| formula | symmetry | case | method | calculated energy gap [eV] |
|---|---|---|---|---|
| Pt2Cu3Al5 | P4/mmm, #123 | uniaxial strain ∥ [110]: +1.2% | r2SCAN-L | 0.00 |
| MgIr6Ga5 | Cmmm | - | r2SCAN meta-GGA | 0.00 |